First-principles data

formula	symmetry	system	theory	remark	result
PdSnSe4	No. 12	nitrogen substituting for selenium (N_Se) (next to 2 Pd and 1 Sn), 1 out of 24	r2SCAN+D3(BJ)	-	theoretical gap between filled and empty levels 0.120 eV
MnNiAl	No. 129	-	DFT (r2SCAN)	-	elastic constant C33 261.1 GPa; elastic constant C44 157.3 GPa; Poisson's ratio (Hill average) 0.277; longitudinal speed of sound in a polycrystal 7.109 km/s; transverse speed of sound in a polycrystal 3.951 km/s; elastic Debye temperature 583.6 K
Zn3Al3Si2TaO14	No. 150	-	GW (G₀W₀@HSE06)	-	theoretical smallest direct gap 6.433 eV
rutile SnO2	No. 136	complex formed by gallium substituting for tin and zinc substituting for tin (Ga_Sn–Zn_Sn)	hybrid DFT (HSE06)	the host may rearrange around Ga_Sn–Zn_Sn(-1)	transition level above valence band (-1/-2) 1.66 eV; transition level below conduction band (-1/-2) 1.18 eV
ordered KMg0.5Zn0.5F3	No. 123	-	r2SCAN shifted to the HSE06 gap	-	onset of direct absorption at 1 per μm 9.18 eV; theoretical onset above band gap 1.52 eV; onset of direct absorption at 10 per μm 9.41 eV; direct absorption at 589 nm 0.00 per μm; efficiency of an ideal solar cell 0.5 μm thick by direct absorption 0.0 %
MnAuCl4	No. 15	-	r2SCAN+U+rVV10	-	energy above hull 155 meV/atom; density 3.86 g/cm³; formation energy with spin-orbit coupling -0.828 eV/atom
MoOF3	No. 8	-	r2SCAN+U+rVV10 shifted to the HSE06 gap	-	theoretical onset above band gap 0.35 eV; efficiency of an ideal solar cell 0.5 μm thick by direct absorption 20.1 %
BaSr2Au4	No. 71	-	DFT (r2SCAN)	-	states at the Fermi level per eV per atom of its element (Ba 5d) 0.65; states at the Fermi level per eV per atom of its element (Sr 4d) 0.45; states at the Fermi level per eV per atom of its element (Au 5d) 0.032
a-Ge0.23As0.18Sb0.18Se0.41	-	-	r2SCAN+rVV10	a learned potential made the glass; its conductivities tend to be high	Cahill-Pohl minimum thermal conductivity at 300 K 0.31 W/(m K); Cahill-Pohl minimum thermal conductivity at high temperature 0.31 W/(m K); longitudinal speed of sound 2.51 km/s; transverse speed of sound 1.37 km/s
Ba2MgNpO6	No. 225	-	r2SCAN+U	-	sizes of spin moments (with spin-orbit coupling, Np) 0.97 μB
(110)-oriented KSb2Se4 surface	No. 2	-	DFT (r2SCAN)	-	surface energy 0.18 J/m2
Y3PtIn5	No. 189	-	DFT (r2SCAN)	-	electrons per atom (filled shells, In 5p) 2.3; band centre from the Fermi level (filled shells, In 5p) -2.89 eV
ZnSn2Br6	C2/c	-	r2SCAN+rVV10	-	theoretical band gap 2.35 eV
hexagonal GaN	-	nitrogen monovacancy (V_N)	r2SCAN with HSE06 band edges	further charges may be stable	zero phonon line (electron capture at charge +3) 2.80 eV; mean phonon energy (electron capture at charge +3) 38 meV
Ti2IrSi2	No. 127	-	SevenNet-0 (machine-learned potential)	-	energy of formation -0.92 eV/atom
Ba3O2	No. 109	-	r2SCAN+rVV10	-	shear modulus 6.9 GPa; Young's modulus 18.5 GPa; Poisson ratio 0.34; density 4.05 g/cm³; hydrostatic bulk modulus 19.7 GPa; universal anisotropy index 1.5